Crystal & Method & Remark & Result \\
\hline
cubic CuBr (110)/cubic ZnSe (110) interface & r²SCAN+rVV10 & - & separation work 0.725 J/m^2; minimum interfacial distance 2.32 Å; interfacial dipole shift 0.0872 eV \\
orthorhombic ScGe$_{2}$ (010)/orthorhombic CrB (010) interface & r²SCAN+rVV10 & - & separation work 4.25 J/m^2; minimum interfacial distance 2.33 Å \\
hexagonal Mg (0001)/trigonal PtSe$_{2}$ (0001) interface, lattice match 2 & r²SCAN+rVV10 & - & separation work 0.924 J/m^2; minimum interfacial distance 2.56 Å; contact potential difference V$_{CPD}$ -1.08 eV \\
tetragonal HgCdTe$_{2}$ (100) [zincblende (110)]/orthorhombic GeSe (100) interface & r²SCAN+rVV10 & - & separation work 0.25 J/m^2; minimum interfacial distance 3.22 Å; interfacial dipole shift -0.19 eV \\
Tl (0001)/LaGaO$_{3}$ (120) & r²SCAN+rVV10 & this method failed a lab check: a work of adhesion's change between two substrates & ideal work of separation (W$_{sep}$) 0.56 J/m^2; work of adhesion (limited to the metal's work of cohesion) 0.56 J/m^2; equilibrium contact angle 79 degrees \\
cubic RbH (100)/anti-Ruddlesden–Popper Ca$_{4}$Bi$_{2}$O (001) interface & r²SCAN+rVV10 & - & separation work 0.439 J/m^2; minimum interfacial distance 2.36 Å; interfacial dipole shift -2.68 eV \\
Fm-3m Pt(110) on Fm-3m HfO2(110), fit 4 & r²SCAN+rVV10 & this method failed a lab check: work of separation & separation work 1.69 J/m^2 \\
trigonal InSiTe$_{3}$ (0001)/orthorhombic Sr$_{2}$PdO$_{3}$ (001) interface & r²SCAN+rVV10 & - & separation work 0.42 J/m^2; minimum interfacial distance 3.47 Å; interfacial dipole shift 1.69 eV \\
hexagonal AlB$_{2}$ (10$\bar{1}$1)/trigonal Sb$_{2}$Te (0001) interface & r²SCAN+rVV10 & - & separation work 0.56 J/m^2; minimum interfacial distance 2.39 Å; contact potential difference V$_{CPD}$ 0.14 eV \\
Fm-3m Al(111) on Fm-3m Pt(111) & r²SCAN+rVV10 & - & separation work 5.39 J/m^2; minimum interfacial distance 2.53 Å; contact potential difference V$_{CPD}$ -1.77 eV \\
Pm-3m LaPd3(100) on F-43m AlP(110) & r²SCAN+rVV10 & this method failed a lab check: work of separation & separation work 2.53 J/m^2 \\
tetragonal KN$_{3}$ (100)/tetragonal ZrO$_{2}$ (101) interface & r²SCAN+rVV10 & - & separation work 0.756 J/m^2; minimum interfacial distance 2.32 Å; interfacial dipole shift -1.33 eV \\
tetragonal PrOBr (001)/pyrite-type RuSe$_{2}$ (100) interface & r²SCAN+rVV10 & - & separation work 0.95 J/m^2; minimum interfacial distance 2.64 Å; interfacial dipole shift -0.10 eV \\
Rh (111)/N-terminated MoN (11$\bar{2}$0) & r²SCAN+rVV10 & - & ideal work of separation (W$_{sep}$) 2.53 J/m^2; work of adhesion (limited to the metal's work of cohesion) 2.53 J/m^2; equilibrium contact angle 93 degrees; interfacial distance 0.99 Å \\
Os (0001)/SrO (110) & r²SCAN+rVV10 & this method failed a lab check: a work of adhesion's change between two substrates & ideal work of separation (W$_{sep}$) 1.33 J/m^2; work of adhesion (limited to the metal's work of cohesion) 1.33 J/m^2; equilibrium contact angle 130 degrees \\
Ta (110)/LaInO$_{3}$ (100) & r²SCAN+rVV10 & this method failed its lab check & ideal work of separation (W$_{sep}$) 3.07 J/m^2; work of adhesion (limited to the metal's work of cohesion) 3.07 J/m^2; equilibrium contact angle 86 degrees \\
P-62m Pd2Si(11-21) on F-43m ZnTe(110) & r²SCAN+rVV10 & this method failed a lab check: work of separation & separation work 0.872 J/m^2 \\
tetragonal ZnF$_{2}$ (101)/wurtzite-derived Mg$_{2}$PN$_{3}$ (100) interface & r²SCAN+rVV10 & - & separation work 2.10 J/m^2; minimum interfacial distance 1.88 Å; interfacial dipole shift 2.63 eV \\
hexagonal GaS (0001)/cubic ZrO$_{2}$ (111) interface, lattice match 2 & r²SCAN+rVV10 & - & separation work 0.279 J/m^2; minimum interfacial distance 3.09 Å; interfacial dipole shift 0.0201 eV \\
TiN (001)/SrVO$_{3}$ (110) & r²SCAN+rVV10 & this method failed its lab check & ideal work of separation (W$_{sep}$) 1.32 J/m^2; work of adhesion (limited to the metal's work of cohesion) 1.32 J/m^2; equilibrium contact angle 105 degrees \\
tetragonal Sr$_{3}$SiO$_{5}$ (101)/hexagonal InGaO$_{3}$ (10$\bar{1}$2) interface & r²SCAN+rVV10 & - & separation work 1.82 J/m^2; minimum interfacial distance 1.89 Å; interfacial dipole shift -2.38 eV \\
zircon-type HfSiO$_{4}$ (101)/tetragonal Cu$_{2}$WS$_{4}$ (001) interface & r²SCAN+rVV10 & - & separation work 0.43 J/m^2; minimum interfacial distance 2.84 Å; interfacial dipole shift 0.37 eV \\
P63/mmc Cr2AlC(0001) on I41/amd In2S3(001) & r²SCAN+rVV10 & this method failed a lab check: work of separation & separation work 2.77 J/m^2 \\
fcc Cu (100)/tetragonal Ti$_{4}$O$_{5}$ (001) interface & r²SCAN+rVV10 & - & separation work 1.80 J/m^2; minimum interfacial distance 2.35 Å; contact potential difference V$_{CPD}$ 2.54 eV \\